Calculated properties

CdZn2S2Se in Imm2 by WC → theoretical lowest direct band-gap energy E_dir 1.044 eV
ordered Sn0.75Ge0.25O2 in Immm, biaxially strained by -2.4% in the (001) plane by B3PW91 → theoretical lowest direct band-gap energy E_dir 3.719 eV, median photon energy of the optical transitions 12.32 eV